Simulation summary

Cd4Te3Se (space group Pmm2), interstitial Te
functional: r2SCAN+rVV10 with HSE06 band edges
PL band width W(300 K) for electron capture by the +1 state: 0.27 eV

ThSrRb2S4 (space group P2/m), Nb_Th
functional: r2SCAN+rVV10 with HSE06 band edges
remark: further charges may be stable
PL band width W(300 K) for electron capture by the +1 state: 0.40 eV

black ZnP2, S_P, Wyck. 4e, frac. coords [0.38, 0.57, 0.72]
functional: HSE06
PL band width W(300 K) for electron capture by the +1 state: 0.32 eV

TiBa4N4 (space group P-1), S_N, on the 2i (0.08, 0.64, 0.14) site
functional: r2SCAN with HSE06 band edges
remark: further charges may be stable
emission FWHM at 300 K for hole capture in charge state 0: 0.35 eV

WSeS (space group P-3m1), Se vacancy
functional: r2SCAN+rVV10 with HSE06 band edges
emission FWHM at 300 K for hole capture in charge state -1: 0.18 eV

Al2SrSe4 (space group Cccm), Fe_Al
functional: r2SCAN+rVV10 with HSE06 band edges
emission FWHM at 300 K for hole capture in charge state -1: 0.33 eV

ordered Sr0.5Ca0.5CO3 (space group Pmc21), Cl_O, 2b position, fractional coordinates 0.5, 0.15, 0.88
functional: r2SCAN with HSE06 band edges
remark: further charges may be stable
emission FWHM at 300 K for hole capture in charge state 0: 1.08 eV

In2Te2Se (space group Cc), Se vacancy
functional: r2SCAN+rVV10 with HSE06 band edges
emission FWHM at 300 K for hole capture in charge state -1: 0.31 eV

Zn4KP3 (space group R-3m), P_Zn, crystallographic site 6c, frac. coords. [0, 0, 0.41]
functional: r2SCAN with HSE06 band edges
remark: further charges may be stable
PL band width W(300 K) for electron capture by the +3 state: 0.34 eV

WMoS4 (space group P-6m2), Re on W's site
functional: r2SCAN+rVV10 with HSE06 band edges
emission FWHM at 300 K for hole capture in charge state 0: 0.24 eV

MgLi2Br4 (space group Cmmm), Va_Li
functional: r2SCAN with HSE06 band edges
remark: further charges may be stable
PL band width W(300 K) for electron capture by the 0 state: 0.73 eV

CuYTe2 (space group P3m1), Va_Te, Wyckoff site 1b, x = 1/3, y = 2/3, z = 0.75
functional: r2SCAN+rVV10 with HSE06 band edges
remark: further charges may be stable
PL band width W(300 K) for electron capture by the +2 state: 0.28 eV